crystal & space group & theory & energy above hull [meV/atom] & cohesive energy [eV/atom] & states at Fermi level [per eV per atom] & unenhanced Sommerfeld coefficient [mJ/(mol K²)] & density [g/cm³] & formation energy with spin-orbit coupling [eV/atom] \\
\hline
BaPt2ZnGa intermetallic & I-4m2, No. 119 & r²SCAN & 48 & 4.32 & 0.44 & 5.20 & 10.43 & -0.747 \\